{"compound": "C2Cr2Ta", "space_group": "Cmcm, No. 63", "method": "r²SCAN", "volume of the conventional unit cell [Å³]": 218.2, "number of atoms in the cell": 20}
{"compound": "CuLaMgSe3", "space_group": "Cmcm, No. 63", "method": "HSEsol", "unit-cell volume [Å³]": 510.0, "number of atoms in the cell": 24, "volume per atom [Å³]": 21.25}
{"compound": "GePb3Sn2", "space_group": "P3m1, No. 156", "method": "LAK", "cell volume (Z = 1) [Å³]": 238.4, "volume per atom [Å³]": 39.74}
{"compound": "MgCu2Ga", "space_group": "P4/mmm", "method": "HSE06", "cell volume (4 atoms) [Å³]": 57.54}
{"compound": "KScTe4", "space_group": "P4/nbm", "method": "PET-OMat-S (machine-learned potential)", "cell volume [Å³]": 394.9, "number of formula units Z": 2, "volume per atom [Å³]": 32.91}
{"compound": "Cu2GaAlO4", "space_group": "P-6m2", "method": "PBEsol", "unit-cell volume [Å³]": 166.4, "number of formula units Z": 2, "volume per atom [Å³]": 10.40}
{"compound": "Ni2SiTa", "space_group": "Pmn21, No. 31", "method": "r²SCAN", "cell volume (80 atoms) [Å³]": 1002, "volume per atom [Å³]": 12.53}
{"compound": "Hg3(BF4)AsTe", "space_group": "P3m1", "method": "r2SCAN+rVV10", "unit-cell volume [Å³]": 209.3, "number of formula units Z": 1, "volume per atom [Å³]": 20.93}
{"compound": "CuInSiS4", "space_group": "I-4", "method": "PBEsol", "conventional cell volume [Å³]": 296.3, "number of formula units Z": 2}
{"compound": "Ta2NbMoP4", "space_group": "P3m1", "method": "PBEsol", "unit cell volume (8 atoms) [Å³]": 121.5}
{"compound": "KRhS3V", "space_group": "P21/m, No. 11", "method": "r²SCAN", "unit cell volume [Å³]": 246.5, "number of atoms in the cell": 12}
{"compound": "WAl2", "space_group": "Cmmm", "method": "PBE", "conventional cell volume (Z = 4) [Å³]": 184.7}
{"compound": "BrF2Rb", "space_group": "R-3m, No. 166", "method": "PBEsol", "cell volume V (hexagonal axes, 12 atoms) [Å³]": 323.4}
{"compound": "STe2Zn3", "space_group": "P3m1, No. 156", "method": "PBEsol", "unit-cell volume [Å³]": 149.5, "number of atoms in the cell": 6, "volume per atom [Å³]": 24.92}
{"compound": "Ca2Ir", "space_group": "I4/mcm, No. 140", "method": "PBE", "cell volume V (12 atoms) [Å³]": 305.9, "volume per atom [Å³]": 25.49}
{"compound": "Sc8Fe2Pt", "space_group": "C2/m", "method": "r²SCAN", "cell volume [Å³]": 454.5, "number of formula units Z": 2}
{"compound": "I4InKMn", "space_group": "P21/m, No. 11", "method": "r2SCAN+U+rVV10", "unit cell volume (Z = 2) [Å³]": 561.5}
{"compound": "CoGe2Sc6", "space_group": "P-62m, No. 189", "method": "r²SCAN", "unit cell volume [Å³]": 179.8, "number of formula units Z": 1}
{"compound": "AlGa3N4", "space_group": "P-43m, No. 215", "method": "MS-B86bl", "volume of the conventional unit cell [Å³]": 90.33, "number of atoms in the cell": 8}
{"compound": "W4ZnZr", "space_group": "P4/nmm, No. 129", "method": "r²SCAN", "cell volume (Z = 2) [Å³]": 202.2}
{"compound": "LaIn2", "space_group": "Imma", "method": "PBEsol", "volume of the unit cell (Z = 4) [Å³]": 327.4}
{"compound": "LaNaSe4Sr2", "space_group": "P2/m, No. 10", "method": "PBEsol+D3", "unit cell volume (8 atoms) [Å³]": 224.1}
{"compound": "Be2GeNi3Zn", "space_group": "Cmcm, No. 63", "method": "r²SCAN", "conventional cell volume [Å³]": 301.3, "number of atoms in the cell": 28, "volume per atom [Å³]": 10.76}
{"compound": "B2Co5GaV2", "space_group": "P4/mbm, No. 127", "method": "r²SCAN", "unit cell volume [Å³]": 201.8, "number of atoms in the cell": 20}
{"compound": "Mg2CdZn2S5", "space_group": "I-4m2", "method": "PBEsol", "volume of the conventional unit cell (20 atoms) [Å³]": 431.9}
{"compound": "Pt5NiAs", "space_group": "P4/mmm", "method": "PET-OMat-S (machine-learned potential)", "volume of the unit cell (7 atoms) [Å³]": 110.4}
{"compound": "cubic diamond (carbon)", "method": "PET-OMat-S (machine-learned potential)", "unit-cell volume [Å³]": 45.64, "number of atoms in the cell": 8}
{"compound": "α-manganese(II) telluride", "method": "PET-OMat-S (machine-learned potential)", "remark": "doubtful: it relaxed to a cell whose proportions differ from the given one's by over 8%", "volume of the unit cell (4 atoms) [Å³]": 93.03}
{"compound": "ScTi2", "space_group": "Cmcm", "method": "r²SCAN", "cell volume V [Å³]": 237.2, "number of formula units Z": 4, "volume per atom [Å³]": 19.77}
{"compound": "IrRu3", "space_group": "Imm2, No. 44", "method": "r²SCAN", "volume of the unit cell [Å³]": 109.3, "number of atoms in the cell": 8}
{"compound": "Al5As4In2P3", "space_group": "R3m, No. 160", "method": "revPBE0+SOC", "cell volume (hexagonal axes, 42 atoms) [Å³]": 990.2, "volume per atom [Å³]": 23.58}
{"compound": "PtSi3TiW", "space_group": "Amm2, No. 38", "method": "r²SCAN", "cell volume V (12 atoms) [Å³]": 174.4}